Q: What does DFT (r2SCAN) give for rhombohedral Zn₃InAlO₆ in R3m, rhombohedral?
A: The electron density of states mass is 0.28 m_e, the effective density of conduction states at 300 K is 3.7e+18 per cm³, the distance to the next conduction band is 1.50 eV, the hole mass is 2.3 m_e, the hole density of states mass is 4.3 m_e and the effective density of valence states at 300 K is 2.2e+20 per cm³.

Task: estimate the r2SCAN+rVV10 result for C9H20LiN3O2S in P-1.
Answer: electron mass (at 7° from a) 13 m_e

Q: What does DFT (r2SCAN) give for rhombohedral Zr₄C₂S in R-3m, rhombohedral?
A: The interband ε2 (0.5 eV) is 10, the interband ε2 (0.75 eV) is 35, the interband ε2 (1 eV) is 41, the interband ε2 (1.25 eV) is 29, the interband ε2 (1.5 eV) is 25 and the interband ε2 (2 eV) is 12.

Q: What does DFT (r2SCAN) give for hexagonal Hf₆PdTe₂ in P-62m, hexagonal?
A: The states at Fermi level with spin-orbit coupling is 0.50 per eV per atom.

Task: estimate the r2SCAN+rVV10 with HSE06 band edges result for an oxygen monovacancy in monoclinic C₁₅H₁₀CdO₆ in P2/c, monoclinic (defect on 2e at 0, 0.51, 0.25, at the chemical potentials of the phases the host would decompose to) (remark: further charges may be stable).
Answer: formation energy with Fermi level in mid gap 1.25 eV

Task: estimate the hybrid DFT (HSE06) result for monoclinic EuCo₃O₆ in C2/m, monoclinic.
Answer: sizes of the largest moments within atomic spheres (Eu) 5.91 μB

Task: estimate the hybrid DFT (HSE06) result for rhombohedral Te₄O₉(0001) in R-3, rhombohedral (outermost layer 3 O, subsurface 3 Te, 3 O and 3 O, from the bulk band edges).
Answer: surface ionization energy 7.39 eV

Q: What does r2SCAN+rVV10 give for amorphous In38Sn35Zn27 oxide (remark: a learned potential made the glass)?
A: The Cahill-Pohl minimum thermal conductivity at 300 K is 0.92 W/(m K), the Cahill-Pohl minimum thermal conductivity at high temperature is 1.0 W/(m K), the longitudinal speed of sound is 5.11 km/s and the transverse speed of sound is 2.52 km/s.

Q: What does PET-MAD-S 1.6 (machine-learned potential) give for tetragonal La₂InCd in P4/mmm, tetragonal?
A: The lowest optical phonon at the zone centre (negative if imaginary) is 73.75 cm⁻¹.

Q: What does DFT (r2SCAN) give for orthorhombic MgAu₃ in Cmcm, orthorhombic?
A: The electrons per atom (filled shells, Au 5d) is 9.8 and the band centre from the Fermi level (filled shells, Au 5d) is -4.77 eV.

Q: What does DFT (r2SCAN) give for tetragonal LaRhAu₂ in I4/mmm, tetragonal?
A: The states at the Fermi level is 0.20 per eV per atom.

Task: estimate the MS-B86bl result for a neutral oxygen monovacancy (site 1 of 3) in monoclinic Ba₂Zr₃O₈ in C2/m, monoclinic (26-atom supercell, referenced to the pure elements) (remark: doubtful: it includes the strain energy of another functional's geometry).
Answer: defect formation energy 6.24 eV

Q: What does r2SCAN+rVV10 with the gap of HSE06, with independent particles give for wurtzite lithium chloride?
A: The film's extinction coefficient k at 365 nm is 0.00 and the film's refractive index n at 365 nm is 1.63.

Q: What does DFT (r2SCAN) give for monoclinic Ti₃Cu₂Zn in P2/m, monoclinic?
A: The resistivity times mean free path along worst axis is 26.1 ×10⁻¹⁶ Ω m² and the spin polarisation of current is -17 %.

Q: What does PBEsol + SOC give for cubic SrPt₂ in Fd-3m, cubic?
A: The phonon-limited resistivity at 300 K is 31.0 μΩ cm.

Task: estimate the DFT (r2SCAN) result for tetragonal MgZrIr₂ in P4/mmm, tetragonal.
Answer: reflectance (450 nm) 48 %, reflectance (550 nm) 58 %, reflectance (633 nm) 58 % and reflectance (650 nm) 59 %